Li3Sb (Fm-3m), +1.6% biaxial strain in the (001) plane; PBEsol; lowest zone-centre optic mode frequency (negative when imaginary): 160.8 cm⁻¹
LiBGeO4 (No. 82); PBEsol; lowest zone-centre optic mode frequency (negative when imaginary): 230.9 cm⁻¹; mean phonon thermal conductivity κph at a temperature of 300 K: 19.42 W/mK; κph(300 K) perpendicular to the c axis: 19.66 W/mK; c-axis κ_lat at 300 K: 18.95 W/mK; average κL at 300 K (isotopically pure): 20.18 W/mK